Simulation summary

We ran DFT-r2SCAN on K3Ta2NbO9 [P4/mmm] (+4.5% shear strain between [100] and [001]) and found that its total energy per atom referenced to zero strain is 8.498 meV per atom and its shearing stress is 4.766 GPa.
When ScInAlN3 [P3m1] (+1% biaxial strain in the (0001) plane) is calculated with DFT-PBEsol, the total energy per atom referenced to zero strain is 3.070 meV per atom and the mean biaxial stress (tension positive) is 4.746 GPa.
When zinc-blende BP [F-43m] (-1.5% biaxial strain in the (001) plane) is calculated with PET-OMat-S (machine-learned potential), the total energy per atom referenced to zero strain is 6.237 meV per atom and the mean biaxial stress (tension positive) is -5.736 GPa.
When weberite-type Y3TaO7 [C2221] (+2.25% shear strain between [010] and [001]) is calculated with DFT-PBEsol, the total energy per atom referenced to zero strain is 2.088 meV per atom and the shearing stress is 2.276 GPa.
When ZnSe (+2% uniaxial strain along [001]) is calculated with PET-OMat-S (machine-learned potential), the total energy per atom referenced to zero strain is 1.455 meV per atom and the σ (uniaxial, tension positive) is 1.008 GPa.
When Sn2GeSi [P-4m2] (+3.6% biaxial strain in the (001) plane, other dimensions held) is calculated with DFT-PBE, the total energy per atom referenced to zero strain is 23.88 meV per atom and the mean biaxial stress (tension positive) is 3.551 GPa.
We ran PET-MAD-S 1.6 (machine-learned potential) on Al (+1.5% biaxial strain in the (001) plane, other dimensions held) and found that its total energy per atom referenced to zero strain is 3.810 meV per atom and its mean biaxial stress (tension positive) is 2.498 GPa.
We ran GFN1-xTB (tight binding) on WMoS2Se2 [P3m1] (+2.4% biaxial strain in the (0001) plane, other dimensions held) and found that its total energy per atom referenced to zero strain is 12.45 meV per atom and its mean biaxial stress (tension positive) is 4.327 GPa.
When InAlN2 [P3m1] (+0.8% biaxial strain in the (0001) plane) is calculated with SevenNet-l3i5 (machine-learned potential), the total energy per atom referenced to zero strain is 1.618 meV per atom and the mean biaxial stress (tension positive) is 2.412 GPa.
When wurtzite InN [P63mc] (+4.5% biaxial strain in the (0001) plane) is calculated with GFN1-xTB (tight binding), the total energy per atom referenced to zero strain is 27.35 meV per atom and the mean biaxial stress (tension positive) is 5.333 GPa.
When B3 BeSe (+1.5% uniaxial strain along [111]) is calculated with DFT-r2SCAN, the total energy per atom referenced to zero strain is 1.869 meV per atom and the σ (uniaxial, tension positive) is 2.379 GPa.
We ran PET-OMAD-S (machine-learned potential) on CrB-type CaSi [Cmcm] (+1.6% biaxial strain in the (001) plane) and found that its total energy per atom referenced to zero strain is 4.046 meV per atom and its mean biaxial stress (tension positive) is 1.694 GPa.
When PtS [P42/mmc] (-0.5% uniaxial strain along [001]) is calculated with SevenNet-0 (machine-learned potential), the total energy per atom referenced to zero strain is 0.183 meV per atom and the σ (uniaxial, tension positive) is -0.612 GPa.
We ran MACE-MPA-0 (machine-learned potential) on tetragonal Pt2Si (-1% biaxial strain in the (001) plane) (remark: doubtful) and found that its total energy per atom referenced to zero strain is 1.805 meV per atom and its mean biaxial stress (tension positive) is -1.790 GPa.
When CdHg2ZnS4 [Cm] (+3% shear strain between [010] and [100]) is calculated with DFT-PBE, the total energy per atom referenced to zero strain is 0.972 meV per atom and the shearing stress is 0.422 GPa.
We ran PBE+D3(BJ) on WMo3S5Se3 [Cm] (-1.5% biaxial strain in the (100) plane) and found that its total energy per atom referenced to zero strain is 6.877 meV per atom and its mean biaxial stress (tension positive) is -4.136 GPa.